| Compound | Symmetry | Theory | Result |
|---|---|---|---|
| TaScC2 | Fd-3m, #227 | r2SCAN | volume of the conventional unit cell 748.2 Å³; number of atoms in the cell 64; volume per atom 11.69 Å³ |
| CuBSeS | Cc | HSE06 | volume of the conventional unit cell 248.2 Å³; number of formula units Z 4; volume per atom 15.51 Å³ |
| Cu3AgO2 | R-3m, #166 | MACE-MPA-0+D3(BJ) (machine-learned potential) | volume of the conventional unit cell (hexagonal axes) 250.6 Å³; number of atoms in the cell 18 |
| Y8CP6 | Fm-3m | r2SCAN | volume of the conventional unit cell (60 atoms) 1417 Å³ |